Calculated properties

Q: What does r²SCAN+U and HSE06 give for rhodonite (MnSiO3) (space group P-1)?
A: The wavenumber ν̃ of the most intense IR line is 915 1/cm, the maximum IR mode intensity is 357 km/mol, the summed IR intensity ΣI_IR is 3490 km/mol and the max. polar LO freq. is 1152 1/cm.

Task: estimate the r²SCAN result for KLuO2 (space group R-3m).
Answer: net spin moment 0.0 μB per atom

Task: estimate the HISS result for orthorhombic C1 O2 (space group Pbcn) (under 6 GPa) (remark: doubtful).
Answer: orientationally averaged effective hole mass (harmonic average) 1.855 mₑ

Task: estimate the HSE06+D3(BJ) result for 1T-VSe2 (space group P-3m1) (-2% uniaxial strain along [0001]).
Answer: softest optical mode frequency at q = 0 (negative if unstable) 156.1 1/cm

Q: What does r²SCAN give for Ba3Cu2Ge4 (space group C2/m)?
A: The absorptive part ε_2 of the interband dielectric function averaged from 800 to 2500 nm is 18.

Q: What does HSE06 give for silicon incorporated on the hafnium sublattice next to a vacancy on the zirconium sublattice in ordered Hf0.5Zr0.5O2 (space group Pc) (ordered alloy) (remark: Si_Hf–v_Zr(-4) may not be converged; Si_Hf–v_Zr can rearrange into a lower defect)?
A: The metastable E(-3/-4) - E_VBM is 1.51 eV and the metastable E_CBM - E(-3/-4) is 4.07 eV.

Q: What does r²SCAN+rVV10 with HSE06 band edges give for trigonal SiTe2(0001)/trigonal PtS2(0001) (remark: this method failed a lab check: a barrier's change between two metals on one substrate)?
A: The n-SBH is 0.383 eV and the p-SBH is 0.817 eV.

Q: What does r²SCAN give for rhombohedral ordered Mg0.5Zn0.5O (space group R-3m)?
A: The Mg phonon band center is 340 1/cm, the Zn phonon band center is 177 1/cm and the O phonon band center is 412 1/cm.

Task: estimate the HSE06 result for orthorhombic Li2 O1 (space group Pnma).
Answer: calculated direct band gap 7.541 eV

Task: estimate the PBEsol result for tetragonal In5 La1 Sr4 (space group P4/mmm).
Answer: ΔH_f -0.5 eV/atom

Task: estimate the r²SCAN+D4 result for tetragonal Bi1 Ti1 (space group P4/nmm).
Answer: net spin moment 0.0 μB per atom

Q: What does MS-B86bl give for lithium incorporated on the magnesium sublattice in monoclinic Al7 Ba3 Mg2 (space group C2/m) (1 in every 6 substituted)?
A: The electronic density of states near the Fermi level (within about 0.4 eV) is 0.432 states/eV per atom.

Q: What does r²SCAN give for orthorhombic Ga3 P1 Se3 (space group Pmn21)?
A: The average volume per atom is 24 A^3/atom.

Task: estimate the HSE06 result for triclinic Ag2 Ga1 In1 Se1 Te3 (space group P1).
Answer: softest optical mode frequency at q = 0 (negative if unstable) 31.25 1/cm

Task: estimate the r²SCAN result for Hf4InC2S (space group P-6m2).
Answer: CIE L* 74, a* coordinate in CIELAB color space 1, b* (CIELAB color) 5 and CIELAB chroma 5

Task: estimate the PBEsol result for orthorhombic Bi3 O4 Se2 Y1 (space group Amm2).
Answer: softest optical mode frequency at q = 0 (negative if unstable) 64.04 1/cm, average electronic part of the relative permittivity 10.55 and orientationally averaged refractive index in the long-wavelength limit 3.249

Q: What does r²SCAN give for monoclinic Ag4 Mg2 Sr3 (space group C2/m)?
A: The density of electronic states at ε_F is 0.51 per eV per atom.

Task: estimate the r²SCAN+rVV10 result for monoclinic Ag2 Ba1 Ge1 S2 Se2 (space group C2).
Answer: m_e* at 3° from the (100) plane normal 0.30 mₑ and m_e* perpendicular to that axis 0.18 mₑ

Q: What does r²SCAN give for orthorhombic Ag1 Ca1 La1 Se1 Te2 (space group Cmcm)?
A: The calculated direct band gap is 1.484 eV.

Q: What does r²SCAN+rVV10 give for chalcopyrite CuAlTe2?
A: The incompressibility is 59 GPa.

Q: What does r²SCAN give for rhombohedral As3 O12 Rb1 Zr2 (space group R-3c)?
A: The average volume per atom is 16 A^3/atom.

Q: What does r²SCAN give for tetragonal B2 Co5 Ga1 Y2 (space group P4/mbm)?
A: The average partial charge on yttrium by Bader partitioning is 1.52 e, the average partial charge on cobalt by Bader partitioning is -0.34 e, the average partial charge on gallium by Bader partitioning is -0.07 e and the average partial charge on boron by Bader partitioning is -0.63 e.

Task: estimate the r²SCAN+SOC result for monoclinic As1 S2 Sb2 (space group C2/m) (remark: The undoped crystal's own electrons and holes change the coefficient by 10 μV/K or more up to 10¹⁸ per cm³ at 600 K and up to 10¹⁹ at 900 K, and the second set's often at heavier doping and lower temperature too. Those values, of which some even have their sign reversed, hang on the gap, and on giving electrons and holes the same relaxation time. r2SCAN usually makes a gap too narrow. HSE06 gives these bands a gap of 0.59 eV).
Answer: Seebeck coefficient S of the undoped material at 300 K along the principal axis of lowest conductivity 70 μV K⁻¹, Seebeck coefficient S of the undoped material at 600 K along the principal axis of lowest conductivity 78 μV K⁻¹ and Seebeck coefficient S of the undoped material at 900 K along the principal axis of lowest conductivity 86 μV K⁻¹

Q: What does r²SCAN+rVV10 with HSE06 band edges give for europium incorporated on the bismuth sublattice in rhombohedral BiI3 (in equilibrium with the host's decomposition products) (remark: further charges may be stable)?
A: The E_form (E_F at midgap) is 0.52 eV.